Computed values

Crystal & Space group & Method & Result \\
\hline
Cu$_4$ZnZr & F-43m & PET-OMat-S (machine-learned potential) & unit-cell volume 333.3 Å³; number of formula units Z 4 \\
BeZn4S5 & I-4m2 & DFT (PBE) & volume of the unit cell 378.0 Å³; number of atoms in the cell 20 \\
Ag$_3$CuSc$_4$ & Im-3m & DFT-LDA & unit-cell volume (16 atoms) 287.5 Å³; volume per atom 17.97 Å³ \\
Be$_2$N$_3$V & P1 & DFT (r2SCAN) & volume of the conventional unit cell (18 atoms) 156.2 Å³ \\
Pr₂Ru₂Al₂C & C2/m & DFT (PBEsol) & unit cell volume (Z = 2) 257.6 Å³; volume per atom 18.40 Å³ \\
HfO$_6$Pb$_2$ & P2$_1$/c & r2SCAN+rVV10 & unit cell volume (Z = 4) 457.2 Å³ \\
cadmium(II) sulfide & P4$_2$/mnm & DFT (PBEsol) & cell volume V 207.9 Å³; number of formula units Z 4 \\
fluorite-type SiO2 & Fm-3m & rVV10 & unit cell volume 97.59 Å³; number of formula units Z 4 \\
N$_4$Si$_2$Ti & I-42d & DFT (PBE) & cell volume V 299.8 Å³; number of formula units Z 4 \\
Ga$_3$Ir$_2$Pd & P4/mmm & DFT (PBEsol) & volume of the conventional unit cell (Z = 1) 83.92 Å³ \\
KPb$_2$Pd$_2$ & I4/mmm & DFT (r2SCAN) & unit cell volume (10 atoms) 270.6 Å³ \\
AlFe$_3$Si$_2$ & P6/mmm & DFT-LDA & volume of the conventional unit cell (6 atoms) 76.04 Å³ \\
Ba2Ni2O5 & C2 & DFT (r2SCAN) & unit cell volume (54 atoms) 749.0 Å³; volume per atom 13.87 Å³ \\
Ti2Ni4ZnAl & P-3m1 & HISS & cell volume V (8 atoms) 102.8 Å³; volume per atom 12.84 Å³ \\
N$_{32}$Sr$_{32}$TiV$_7$ & P1 & DFT (r2SCAN) & unit-cell volume (72 atoms) 1341 Å³ \\
Cr$_{10}$ReW & P-1 & DFT (PBEsol) & unit cell volume (12 atoms) 142.6 Å³; volume per atom 11.89 Å³ \\